First-principles data

| Crystal | Space group | System | Method | Remark | Result | measured |
|---|---|---|---|---|---|---|
| GaTi$_{8}$C$_{4}$ | I4/m | - | r2SCAN meta-GGA | - | density 4.80 g/cm³; energy above competing phases 54 meV/atom; cohesive energy 6.20 eV/atom; states at Fermi level 0.59 per eV per atom | - |
| CuS (cupric sulfide) | R$\bar{3}$m | ISPIN = 1 | r2SCAN meta-GGA | - | density 4.57 g/cm³; cohesive energy 3.51 eV/atom; states at Fermi level 0.297 per eV per atom | CuS (P63/mmc): cohesive energy 670.2 kJ/mol (298.15 K, atomisation enthalpy at 298 K); CuS (covellite, P63/mmc): density 4.682 g/cm³ (X-ray) |
| Ruddlesden-Popper Fe$_{2}$Sr$_{3}$O$_{6}$ | - | - | r²SCAN+rVV10 | - | density 5.24 g/cm³; energy above competing phases -25 meV/atom; cohesive energy 5.56 eV/atom | - |
| RbCl3 | R-3m | - | GGA-PBEsol | - | density 1.874 g/cm³; mean distance to the nearest neighbour 2.533 Å; lattice constant a 5.331 Å; lattice constant c 20.72 Å; mean distance from the Rb site to its 6 nearest neighbours 3.294 Å | - |
| glassy 55.2ZnO-40.6SnO$_{2}$-4.2Ga$_{2}$O$_{3}$ (mol%) | - | - | r²SCAN+rVV10 | a learned potential made the glass | density 6.115 g/cm³; Young's modulus 112.061 GPa; mean coordination of the cations 5.048; mean bond length 2.026 Å; formation energy -1.696 eV/atom | - |
| amorphous Sb19S81 | - | - | r²SCAN+rVV10 | a learned potential made the glass | density 2.99 g/cm³ | - |
| PdY$_{2}$Si | Amm2 | - | r2SCAN meta-GGA | - | density 5.753 g/cm³; mean distance to the nearest neighbour 2.826 Å; lattice constant a 4.238 Å; lattice constant b 3.942 Å; lattice constant c 10.79 Å; mean distance from the Pd site to its 2 nearest neighbours 2.678 Å | - |
| GeSe2 | P-3m1 | - | vdW-DF3-opt2 | - | density 5.63 g/cm³; energy above competing phases 76 meV/atom; states at Fermi level 0.35 per eV per atom | GeSe2 (layered, α-GeS2 type, P21/c): density 4.39 g/cm³ |